Computed values

BiFS2Sr (P4/nmm) / r2SCAN+rVV10 shifted to the HSE06 gap / refractive index at 589 nm (E ⊥ c) 4.42 / refractive index nc at 589 nm 2.80